Calculated properties

With r²SCAN, we obtain for Ba2ZnSi3 (space group Fmmm) a CIELAB lightness L* of 67, an a* (CIELAB colour) of -5, a CIELAB yellow-blue coordinate b* of -2 and a metric chroma C*ab of 5.
Calculations on Li2BaCu2P2 (space group R-3m) with r²SCAN yield a CIELAB lightness L* of 64, an a* (CIELAB colour) of -2, a CIELAB yellow-blue coordinate b* of 3 and a metric chroma C*ab of 3.
Calculations on Rh5Pt4 (space group I4/mmm) with r²SCAN yield a CIELAB lightness L* of 92, an a* (CIELAB colour) of 0.00, a CIELAB yellow-blue coordinate b* of 3 and a metric chroma C*ab of 3.
Calculations on Sr2Pd4AuGe3 (space group P-4m2) with r²SCAN yield a CIELAB lightness L* of 80, an a* (CIELAB colour) of 3, a CIELAB yellow-blue coordinate b* of 10 and a metric chroma C*ab of 11.
Calculations on TiMoGe4 (space group Cmmm) with r²SCAN yield a CIELAB lightness L* of 78, an a* (CIELAB colour) of 1, a CIELAB yellow-blue coordinate b* of 1 and a metric chroma C*ab of 1.
With r²SCAN, we obtain for ordered Zr0.5Ti0.5Sb (space group P2_1) a CIELAB lightness L* of 74, an a* (CIELAB colour) of 2, a CIELAB yellow-blue coordinate b* of 2 and a metric chroma C*ab of 3.
With r²SCAN, we obtain for Rb3Pa2H2O5 (space group I4/mmm) a CIELAB lightness L* of 39, an a* (CIELAB colour) of 0.00, a CIELAB yellow-blue coordinate b* of -2 and a metric chroma C*ab of 2.
With r²SCAN, we obtain for Ca4Pt2In5 (space group P2/m) a CIELAB lightness L* of 81, an a* (CIELAB colour) of 1, a CIELAB yellow-blue coordinate b* of 2 and a metric chroma C*ab of 2.
Calculations on Y6TeS12 (space group R-3) with r²SCAN yield a CIELAB lightness L* of 51, an a* (CIELAB colour) of 3, a CIELAB yellow-blue coordinate b* of -11 and a metric chroma C*ab of 11.
With r²SCAN, we obtain for SrLaRhO4 (space group I4mm) a CIELAB lightness L* of 55, an a* (CIELAB colour) of 4, a CIELAB yellow-blue coordinate b* of 6 and a metric chroma C*ab of 7.
Calculations on La6Mg2CoN (space group I4/m) with r²SCAN yield a CIELAB lightness L* of 79, an a* (CIELAB colour) of -4, a CIELAB yellow-blue coordinate b* of 7 and a metric chroma C*ab of 8.
Calculations on Sr2Zn4GaSn3 (space group P-4m2) with r²SCAN yield a CIELAB lightness L* of 78, an a* (CIELAB colour) of -1, a CIELAB yellow-blue coordinate b* of -3 and a metric chroma C*ab of 4.
With r²SCAN, we obtain for Pt2FeGa (space group P4/mmm) a CIELAB lightness L* of 80, an a* (CIELAB colour) of 0.00, a CIELAB yellow-blue coordinate b* of 1 and a metric chroma C*ab of 1.
Calculations on γ-Cu3Sn (space group Fm-3m) with r²SCAN yield a CIELAB lightness L* of 82, an a* (CIELAB colour) of -3, a CIELAB yellow-blue coordinate b* of -1 and a metric chroma C*ab of 3.
With r²SCAN, we obtain for Ca3AgIn3Si2 (space group P-62m) a CIELAB lightness L* of 83, an a* (CIELAB colour) of -5, a CIELAB yellow-blue coordinate b* of 6 and a metric chroma C*ab of 7.
With r²SCAN, we obtain for ScZr2Sb2 (space group P4/mbm) a CIELAB lightness L* of 74, an a* (CIELAB colour) of 2, a CIELAB yellow-blue coordinate b* of 3 and a metric chroma C*ab of 4.
Calculations on Ti3Mo2Pd (space group P4/mmm) with r²SCAN yield a CIELAB lightness L* of 81, an a* (CIELAB colour) of 0.00, a CIELAB yellow-blue coordinate b* of 6 and a metric chroma C*ab of 6.
Calculations on Y4SnSb3 (space group Pm-3m) with r2SCAN+rVV10 yield a CIELAB lightness L* of 64, an a* (CIELAB colour) of 2, a CIELAB yellow-blue coordinate b* of -3 and a metric chroma C*ab of 4.
Calculations on Hf3GeAs2 (space group Immm) with r²SCAN yield a CIELAB lightness L* of 69, an a* (CIELAB colour) of -2, a CIELAB yellow-blue coordinate b* of -4 and a metric chroma C*ab of 4.
Calculations on Y2Ir3ZnGa4 (space group P-4m2) with r²SCAN yield a CIELAB lightness L* of 78, an a* (CIELAB colour) of 7, a CIELAB yellow-blue coordinate b* of 0.00 and a metric chroma C*ab of 7.
With r²SCAN, we obtain for LaTiIr (space group P4/nmm) a CIELAB lightness L* of 73, an a* (CIELAB colour) of 1, a CIELAB yellow-blue coordinate b* of -2 and a metric chroma C*ab of 3.
With r²SCAN, we obtain for SrPdAgZn (space group R3m) a CIELAB lightness L* of 82, an a* (CIELAB colour) of 3, a CIELAB yellow-blue coordinate b* of 11 and a metric chroma C*ab of 12.
With r²SCAN, we obtain for YScPdAu (space group Amm2) a CIELAB lightness L* of 77, an a* (CIELAB colour) of 0.00, a CIELAB yellow-blue coordinate b* of 9 and a metric chroma C*ab of 9.
With r²SCAN, we obtain for Nb2Rh3In2 (space group R-3m) a CIELAB lightness L* of 75, an a* (CIELAB colour) of 1, a CIELAB yellow-blue coordinate b* of -2 and a metric chroma C*ab of 2.